Simulation summary

SiAsSe3 (R-3, #148)
functional: r2SCAN+rVV10
mean electron mass: 0.56 electron masses

W2AgSe2S2I (Pc, #7)
functional: G₀W₀@r2SCAN (with r2SCAN's spin-orbit coupling added)
computed least direct gap by G0W0 with spin-orbit coupling: 1.03 eV
computed excess of the least direct gap over the band gap by G0W0 with spin-orbit coupling: 0.00 eV

InAu8Si2 (C2/m, #12)
functional: r²SCAN
mean Bader basin volume (Au): 20.6 Å³
mean Bader basin volume (In): 17.1 Å³
mean Bader basin volume (Si): 10.4 Å³

indium gallium zinc oxide (R3m, #160), Sr substituting for In
functional: DD-RSH-CAM
remark: further charges may be stable
zero phonon line (electron capture at charge 0): 2.81 eV
relaxation energy (electron capture at charge 0): 1.21 eV
mean phonon energy (electron capture at charge 0): 43 meV
lower bound on the Huang Rhys factor (electron capture at charge 0): 28.0
classical barrier to nonradiative capture (electron capture at charge 0): 0.53 eV
emission peak if radiative (electron capture at charge 0): 1.60 eV